Calculated properties

r2SCAN+rVV10 run on KLi₂AsSe₄ (I4̄2m) finished: hull distance = 0.0 meV/atom, E_coh = 3.16 eV/atom, D_calc = 3.65 g cm⁻³
r²SCAN run on YRuF₆ (C2/m) finished: hull distance = 84 meV/atom, E_coh = 5.05 eV/atom, D_calc = 3.78 g cm⁻³
r2SCAN+rVV10 run on Li(NH₃)₂Cl (C2/c) finished: hull distance = 21 meV/atom, E_coh = 3.36 eV/atom, D_calc = 1.23 g cm⁻³
r²SCAN run on Li2SrNbF8 (I-4) finished: hull distance = 6 meV/atom, E_coh = 5.04 eV/atom, D_calc = 4.00 g cm⁻³
r2SCAN+rVV10 run on HgTc₂O₈ (P3̄m1) finished: hull distance = 0.0 meV/atom, E_coh = 4.62 eV/atom, D_calc = 5.31 g cm⁻³, ΔHf (incl. SOC) = -1.261 eV/atom
r2SCAN+rVV10 run on RbGeVTe₃ (P2₁/m) finished: hull distance = 42 meV/atom, E_coh = 3.50 eV/atom, D_calc = 5.18 g cm⁻³, ΔHf (incl. SOC) = -0.600 eV/atom